Formula; Symmetry; Functional; Result
BeZnSi2Bi4; I-4; SCAN0; volume of the conventional unit cell (16 atoms) 446.4 Å³
Ba2RhPdSn4; Amm2; PET-OMat-S (machine-learned potential); "volume of the conventional unit cell 446.2 Å³; number of atoms in the cell 16"
Ru; Fm-3m; r²SCAN; volume of the conventional unit cell (4 atoms) 54.43 Å³
FeNi6Sb; P4/mmm; PET-OMat-S (machine-learned potential); volume of the conventional unit cell (Z = 1) 95.85 Å³
famatinite (Cu3SbS4); -; PET-MAD-S 1.6 (machine-learned potential); volume of the conventional unit cell (16 atoms) 309.7 Å³
Ti3MoZn2; Cmmm; SevenNet-0 (machine-learned potential); "volume of the conventional unit cell 189.0 Å³; number of atoms in the cell 12"
thenardite (Na2SO4); Fddd; HSE06+D3; "volume of the conventional unit cell 678.7 Å³; number of atoms in the cell 56; volume per atom 12.12 Å³"
VWO2; R-3m; r²SCAN; "volume of the conventional unit cell (hexagonal axes, Z = 3) 128.5 Å³; volume per atom 10.71 Å³"
HfTa2C3; Immm; r²SCAN; volume of the conventional unit cell (12 atoms) 138.0 Å³
TiMoAl6; C2/m; r²SCAN; volume of the conventional unit cell (Z = 2) 242.2 Å³
Nb2VCN2; Amm2; PET-OMat-S (machine-learned potential); "volume of the conventional unit cell 126.3 Å³; number of formula units Z 2; volume per atom 10.53 Å³"
NiV2O6·4H2O; C2/c; r2SCAN+U; "volume of the conventional unit cell (Z = 4) 818.2 Å³; volume per atom 9.740 Å³"
K8HO3; R-3m; r2SCAN+rVV10; volume of the conventional unit cell (hexagonal axes, 36 atoms) 1293 Å³
TiCo4Pt; F-43m; rev-vdW-DF2; volume of the conventional unit cell (24 atoms) 291.1 Å³
In2Al3As2Sb3; R3m; HSE06; "volume of the conventional unit cell (hexagonal axes) 867.8 Å³; number of atoms in the cell 30; volume per atom 28.93 Å³"
NiSbO2Cl; P21/m; r2SCAN+U+rVV10; "volume of the conventional unit cell 156.1 Å³; number of atoms in the cell 10"
La3RuTe; C2/m; r²SCAN; volume of the conventional unit cell (Z = 4) 609.5 Å³
ZrNbSiGe; Pmmm; PET-OMat-S (machine-learned potential); "volume of the conventional unit cell (4 atoms) 70.71 Å³; volume per atom 17.68 Å³"
Ta2Mo3Co3; Amm2; PET-OMat-S (machine-learned potential); volume of the conventional unit cell (Z = 2) 232.5 Å³
ReIr; P-6m2; r²SCAN; "volume of the conventional unit cell 28.66 Å³; number of atoms in the cell 2"
ZnHg3Ge2Te8; C2; PBEsol; "volume of the conventional unit cell 870.2 Å³; number of atoms in the cell 28; volume per atom 31.08 Å³"
Ti4Fe3Co; Im-3m; PET-OMat-S (machine-learned potential); volume of the conventional unit cell (16 atoms) 207.4 Å³
Y3Zn2CdIn6; C2/m; r2SCAN+D3(BJ)-ATM; "volume of the conventional unit cell 541.9 Å³; number of atoms in the cell 24"
LiBC4N4; P-43m; PBEsol; "volume of the conventional unit cell 166.2 Å³; number of formula units Z 1; volume per atom 16.62 Å³"